Calculations on the Si_Al–Sr_La pair in rhombohedral perovskite AlLaO3 with HSE06 yield a total spin moment for q = +1 of 1 Bohr magnetons and a total spin moment for q = 0 of 0 Bohr magnetons.
With HSE06, we obtain for the (111) CrSc2H6 surface in Fm-3m (7.5 Å thick film) a theoretical minimum direct band gap of 1.688 eV.
With r2SCAN and r2SCAN+rVV10, we obtain for GaTe in R-3m an ion-clamped dielectric constant of 8.65, a phonon contribution to the static permittivity of 1.83, a refractive index of 2.94, a n_max − n_min of 0.359, a R (below Eg) of 0.243 and an αel of 10.4 Å³ per formula unit. In experiments on GaTe (C2/m), the electronic permittivity is 6.2.
Calculations on Al2LuYO6 in P4/mmm with SevenNet-l3i5 (machine-learned potential) yield a volume of 10.1 A^3/atom.
Calculations on Ca2RhIr3 in R-3m with r2SCAN yield a heat of formation of -0.51 eV per atom.
With HSE06, we obtain for SnCuRhHf in F-43m a theoretical E_gap of 0.06 eV.
With r2SCAN + SOC, we obtain for hole-type charge carriers in CdHgTeSe in R3m (remark: The undoped crystal's own electrons and holes change the coefficient by 10 μV/K or more up to 10¹⁹ per cm³ at 300 K, up to 10¹⁹ at 600 K and up to 10²⁰ at 900 K, and the second set's often at heavier doping and lower temperature too. Those values, of which some even have their sign reversed, hang on the overlap, and on giving electrons and holes the same relaxation time. r2SCAN can close a real gap. HSE06 gives these bands a gap of 0.10 eV) a thermoelectric power (TEP) at 600 K with doping of 1e+18 per cubic centimetre of -20 μV K⁻¹, a thermoelectric power (TEP) at 600 K with doping of 1e+19 per cubic centimetre of 84 μV K⁻¹, a thermoelectric power (TEP) at 600 K with doping of 1e+20 per cubic centimetre of 125 μV K⁻¹ and a thermoelectric power (TEP) at 600 K with doping of 1e+21 per cubic centimetre of 47 μV K⁻¹.
With r2SCAN, we obtain for La2CuAl in P21/m an unscreened free-electron (Drude) plasma energy of 2.61 eV, a minimum unscreened ħω_p over polarizations of 2.21 eV, a first (lowest) plasmon energy of 11.67 eV, a −ε1/ε2 at 633 nm of 0.23, a solar absorptance αs (opaque) of 41 % and a luminous transmittance of a 10 nm thick film of 23 %.
Calculations on K3SiF7 in P4/mbm with HSE06 yield a theoretical direct gap Eg^dir of 8.43 eV.
Calculations on MoKCs2F6 in Fm-3m with r2SCAN+U yield a largest phonon frequency in the Brillouin zone of 524 cm^-1, a centroid of the phonon DOS of 191 cm^-1, a Debye temperature θD from the average phonon frequency of 367 K, a largest phonon DOS gap of 189 cm^-1, a vibrational zero-point energy of 35.6 meV/atom and a specific isochoric heat capacity cv at T = 298 K of 0.438 J g⁻¹ K⁻¹.
With r2SCAN with HSE06 band edges, we obtain for Hf vacancy in CuInHfS4 in Imma (remark: further charges may be stable) a zero-phonon line for electron capture in charge state +1 of 0.87 eV and a Franck-Condon shift dFC for capture of an electron by a center of charge +1 of 0.57 eV.
Calculations on the (100) RhLaBa2 surface in P4/nmm (8.2 Å thick film) with r2SCAN yield a surface formation energy of 0.57 J/m².
Calculations on hexagonal Pd2Ge in P-62m with r2SCAN yield a bulk modulus of 168 GPa.
Calculations on C5H11NO2 in Pnma with r2SCAN+rVV10 yield an effective hole mass parallel to a of 20 m₀, a c-axis hole effective mass of 22 m₀ and a hole effective mass along [010] of 48 m₀.
With r2SCAN+U shifted to the HSE06 gap, we obtain for Cr4Na3F12 in R-3 a refractive index in the long-wavelength limit of 1.66, an ion-clamped dielectric constant of 2.75, an index of refraction n for 589 nm light of 1.89, a Δn(λ → ∞) of 0.003, a birefringence at a wavelength of 589 nm of 0.009 and a photon energy hν at the 1 per micron onset of direct absorption of 2.63 eV.
With r2SCAN, we obtain for Ga8Ir2Rh in C2/m a heat of formation of -0.34 eV per atom.
With r2SCAN, we obtain for GaCoIr2 in Fm-3m an imaginary part of the interband dielectric function at 3 eV of 21 and an imaginary part of the interband dielectric function at 5 eV of 8.4.
With r2SCAN, we obtain for MoMgB4 in Immm a nearest-neighbour spacing d(B–B) of 1.71 Å, a distance between the nearest magnesium and boron atoms of 2.39 Å and a distance between the nearest molybdenum and boron atoms of 2.41 Å.
Calculations on a Cu_Zr center in ZrCuNaS3 in Cmcm with HSE06 yield a (-1/-2) thermodynamic transition level above the valence band edge of 0.17 eV, a (-1/-2) thermodynamic transition level below the conduction band edge of 1.24 eV, a (-2/-3) thermodynamic transition level above the valence band edge of 0.72 eV and a (-2/-3) thermodynamic transition level below the conduction band edge of 0.68 eV.
With r2SCAN+rVV10, we obtain for MnSb4S7 in C2/m a heat of formation of -0.43 eV per atom.
Calculations on Y4C3 in I-43d with r2SCAN + SOC (remark: The undoped crystal's own electrons and holes change the coefficient by 10 μV/K or more up to 10¹⁸ per cm³ at 900 K, and the second set's often at heavier doping and lower temperature too. Those values hang on the gap, and on giving electrons and holes the same relaxation time. r2SCAN usually makes a gap too narrow. HSE06 gives these bands a gap of 1.13 eV) yield a thermoelectric power of the undoped crystal at 600 K with density-of-states scattering of 237 μV K⁻¹ and a thermoelectric power of the undoped crystal at 900 K with density-of-states scattering of 219 μV K⁻¹.
With HSE06 + SOC, we obtain for electrons in ZrCoP in Pnma a maximum S²σ/τ at room temperature of 3.4 ×10¹⁰ W/(m K² s), a maximum S²σ/τ at 600 K of 11 ×10¹⁰ W/(m K² s) and a maximum S²σ/τ at 900 K of 17 ×10¹⁰ W/(m K² s).
Calculations on the (110) antifluorite Li2S surface in Fm-3m (4.0 Å thick film) with PBEsol yield an average nearest-neighbor distance ⟨dNN⟩ of 2.362 Å, a distance between the top and bottom atomic planes of the slab of 1.794 Å and a min. internuclear distance of 2.362 Å.
Calculations on Al3Pt4ScCa2 in P-4m2 with r2SCAN yield a plasma frequency of 3.47 eV, a Fermi velocity vF (rms) of 3.99 ×10⁵ m/s, a ρ0λ product of 17.5 ×10⁻¹⁶ Ω m², a lowest Drude plasma frequency of 2.00 eV, a highest plasma frequency ωp in any direction of 4.01 eV and a ρ × λ (best axis) of 13.1 ×10⁻¹⁶ Ω m².
With r2SCAN+rVV10 with HSE06 band edges, we obtain for Sb on Te's site in K2Te in Fm-3m (in the growth that favours it most) a defect formation energy at the valence band maximum (q = +2) of 0.49 eV, a defect formation energy at the valence band maximum (q = +1) of 0.20 eV, a defect formation energy at the valence band maximum (q = 0) of 0.77 eV and a defect formation energy at the valence band maximum (q = -1) of 2.73 eV.
With r2SCAN+U, we obtain for CoF2 in Pa-3 a vibrational contribution to the free energy at 50 K of 50 meV/atom, a vibrational contribution to the free energy at 100 K of 49 meV/atom, a vibrational contribution to the free energy at 200 K of 38 meV/atom, a vibrational contribution to the free energy at 298 K of 18 meV/atom, a vibrational contribution to the free energy at 600 K of -81 meV/atom and a vibrational contribution to the free energy at 1000 K of -271 meV/atom.
Calculations on pyrochlore Ru2In2O7 with PBEsol+U yield an ion-clamped dielectric constant of 8.30, a phonon contribution to the static permittivity of 14.1, a refractive index of 2.88, a n_max − n_min of 0.000, a R (below Eg) of 0.235 and an αel of 21.0 Å³ per formula unit.
With r2SCAN, we obtain for Pb2InPt2RhCe3 in Amm2 a total ms (with SOC) of 1.26 μB per formula unit.
With r2SCAN, we obtain for La7Ir5 in C2/m an average interband ε₂ between 800 and 2500 nm of 28.
With r2SCAN, we obtain for NiTi on amorphous HfSiO4 (remark: a learned potential made the glass) a work function of the separated electrode of 3.441 eV and a work per unit area to separate the interface without relaxation of 2.289 J/m².
With r2SCAN+U, we obtain for Co3Cr4P6O24 in P-1 an effective electron mass in the a direction of 1.8 m₀ and an effective mass of electrons at an angle of 32° to the normal of the ab plane of 20 m₀.
Calculations on Ag2PbPdBr8 in P2/m with r2SCAN+rVV10 yield a 450 nm reflectance of 12 %, a 550 nm reflectance of 24 %, a 633 nm reflectance of 32 % and a 650 nm reflectance of 33 %.